DFT results

Calculations on CoAsS [P213] with DFT-r2SCAN yield a vibrational free energy (50 K) of 50 meV/atom, a vibrational free energy (100 K) of 49 meV/atom, a vibrational free energy (200 K) of 39 meV/atom, a vibrational free energy (298 K) of 21 meV/atom, a vibrational free energy (600 K) of -75 meV/atom and a vibrational free energy (1000 K) of -260 meV/atom.